First-principles data

DFT-r2SCAN predicts that TmPdSn (No. 62) has a DOS at the Fermi level of 0.39 per eV per atom. DFT-r2SCAN predicts that Ta2RhAu (I4/mmm) has a DOS at the Fermi level of 0.60 per eV per atom.